r2SCAN+rVV10 and r2SCAN predicts that InAlSeS2 (Cmc21) (remark: signs depend on the cell's orientation) has a piezoelectric constant e15 of 0.13 C m⁻², a piezoelectric constant e24 of 0.09 C m⁻², a piezoelectric constant e31 of 0.07 C m⁻², a piezoelectric constant e32 of 0.06 C m⁻² and a piezoelectric constant e33 of -0.26 C m⁻².